Simulation summary

formula & space group & case & theory & remark & result \\
\hline
trigonal Ni₂Cu & #164 & +1.5% biaxial strain in the (0001) plane, other dimensions held & revTPSS & - & density of states within about 0.2 eV of the Fermi level 1.268 states/eV per atom; mean Fermi velocity 2.627 10⁵ m/s; spin polarisation near the Fermi level -69.86 %; largest spin moment on one atom 0.510 μB; energy relative to the unstrained cell 5.962 meV/atom; mean in-plane stress, positive in tension 7.134 GPa \\
tetragonal MoCo₄Al₅ & #123 & - & rev-vdW-DF2 & - & density of states within about 0.2 eV of the Fermi level 0.652 states/eV per atom \\
tetragonal AuAg₂Sn (100) surface & #119 & 4.3 Å film & r2SCAN+rVV10 & doubtful & density of states within about 0.2 eV of the Fermi level 0.328 states/eV per atom \\
hexagonal YZnIn & #187 & - & vdW-DF3-opt1 & - & density of states within about 0.2 eV of the Fermi level 0.630 states/eV per atom; mean Fermi velocity 5.133 10⁵ m/s \\
hexagonal Au₂Ge₃ & #194 & - & r2SCAN & - & density of states within about 0.2 eV of the Fermi level 0.406 states/eV per atom \\
cubic UV₂ & #227 & +3% uniaxial strain along [001] & N12 & - & density of states within about 0.2 eV of the Fermi level 2.133 states/eV per atom; energy relative to the unstrained cell 7.487 meV/atom; uniaxial stress, positive in tension 5.156 GPa \\
rutile chromium dioxide (100) surface & - & 11.0 Å film & PBEsol & - & density of states within about 0.2 eV of the Fermi level 0.349 states/eV per atom; spin polarisation near the Fermi level 99.88 %; largest spin moment on one atom 2.116 μB \\
La2AgPb & Fm-3m & - & SG4 & - & density of states within about 0.2 eV of the Fermi level 1.032 states/eV per atom; mean Fermi velocity 2.322 10⁵ m/s; shear modulus (Hill average) 14.92 GPa; Young's modulus (Hill average) 41.09 GPa; elastic constant C11 65.76 GPa; elastic constant C12 51.00 GPa \\
tetragonal Ti₃ZnCo₂ & #123 & - & BLYP & - & density of states within about 0.2 eV of the Fermi level 1.024 states/eV per atom \\
monoclinic Ta₂Nb₇ & #12 & - & r2SCAN & - & density of states within about 0.2 eV of the Fermi level 1.396 states/eV per atom \\
Hf2TaIr & P4/mmm & on the lattice of Hf2TaNi & PBEsol & - & density of states within about 0.2 eV of the Fermi level 0.862 states/eV per atom; mean Fermi velocity 3.824 10⁵ m/s; Drude plasma energy (mean over directions) 5.088 eV; Drude plasma energy (in the basal plane) 5.783 eV; Drude plasma energy (along c) 3.281 eV; resistivity times mean free path, ρλ (mean over directions) 8.887 10⁻¹⁶ Ω m² \\
rhombohedral BaLa₂Ir & #166 & +0.5% biaxial strain in the (0001) plane & r2SCAN+SOC & - & density of states within about 0.2 eV of the Fermi level 0.890 states/eV per atom; energy relative to the unstrained cell 0.373 meV/atom; mean in-plane stress, positive in tension 0.298 GPa \\
orthorhombic Ta₃Ni & #65 & at 8 GPa & optB88-vdW & - & density of states within about 0.2 eV of the Fermi level 0.944 states/eV per atom; mean Fermi velocity 3.916 10⁵ m/s \\
trigonal Rh₂In₂Sn & #164 & -3% biaxial strain in the (0001) plane & HSEsol & - & density of states within about 0.2 eV of the Fermi level 0.296 states/eV per atom; mean in-plane stress, positive in tension -7.944 GPa \\
monoclinic Ni₃Al₅ & #12 & - & v2-sregTM & - & density of states within about 0.2 eV of the Fermi level 0.317 states/eV per atom \\
Sc₂Sb & - & (101) film, about 7 Å thick, with Cu for the outermost Sc & WC & - & density of states within about 0.2 eV of the Fermi level 0.383 states/eV per atom \\
tetragonal Ti₃Co₂Cu & #123 & -3% biaxial strain in the (001) plane & r2SCAN & - & density of states within about 0.2 eV of the Fermi level 0.779 states/eV per atom; spin polarisation near the Fermi level 23.71 %; largest spin moment on one atom 1.344 μB; energy relative to the unstrained cell 16.54 meV/atom; mean in-plane stress, positive in tension -6.030 GPa \\
cubic RhPb₂ & #225 & - & LDA (VWN) & - & density of states within about 0.2 eV of the Fermi level 0.518 states/eV per atom; mean Fermi velocity 7.275 10⁵ m/s \\
orthorhombic NiAg₅ & #65 & +1.5% biaxial strain in the (001) plane, other dimensions held & LDA & - & density of states within about 0.2 eV of the Fermi level 0.404 states/eV per atom \\
trigonal LaAl₂C₂ & #164 & - & HSE06 & - & density of states within about 0.2 eV of the Fermi level 0.205 states/eV per atom; shear modulus (Hill average) 122.4 GPa; Young's modulus (Hill average) 286.9 GPa; elastic constant C11 290.5 GPa; elastic constant C12 54.11 GPa; elastic constant C13 82.39 GPa \\
tetragonal Zr₃Au₂In & #123 & +2% uniaxial strain along [001] & MS2 & - & density of states within about 0.2 eV of the Fermi level 0.863 states/eV per atom; uniaxial stress, positive in tension 1.771 GPa \\
BiGa3Te6 & R3m & on the lattice of BiSb3Te6 & r2SCAN+rVV10 & - & density of states within about 0.2 eV of the Fermi level 0.270 states/eV per atom \\
cubic TiAgCu₄ & #216 & - & LDA & - & density of states within about 0.2 eV of the Fermi level 0.694 states/eV per atom \\
tantalum diselenide & - & sheet, two layers, parallel, Se over Se & r2SCAN+D3(BJ) & - & density of states within about 0.2 eV of the Fermi level 0.549 states/eV per atom; binding energy of the two layers 0.311 J/m² \\